Computed values

Task: estimate the r²SCAN+U+rVV10 result for Cs2RbCr2Cl7 (I4/mmm).
Answer: η_Q(Cr) 0.00, absolute value of the nuclear quadrupole coupling constant of chromium 3.85 MHz and Cr NQR frequency ν_NQR (highest line) 1.92 MHz

Q: What does r²SCAN+rVV10 give for Na3NbSe4 (P-43m)?
A: The η_Q(Se) is 0.00.

Task: estimate the DFT (r2SCAN) result for TaNi3Se4 (tantalum nickel selenide) (P-43m, #215).
Answer: η_Q(Ni) 0.00, absolute value of the nuclear quadrupole coupling constant of nickel 9.28 MHz, EFG tensor eigenvalue V_zz for Ta 0.00 ×10²¹ V/m² and EFG tensor eigenvalue V_zz for Se -11.8 ×10²¹ V/m²

Task: estimate the DFT (r2SCAN) result for La2IrAgGe4 (Amm2).
Answer: η_Q(Ag) 0.22